DFT results

r²SCAN gives AuSn with 2/10 substitution of Au atoms by Co a volume change on forming from the elements of -1.54 %, a heat of formation of -0.1429 eV/atom and an energy above competing phases of 0.0241 eV/atom. r²SCAN predicts that Cu2Al3 with Fe on 4 of 8 Cu sites has a volume change on forming from the elements of 1.10 %, a heat of formation of -0.208 eV/atom and an energy above competing phases of -0.0037 eV/atom.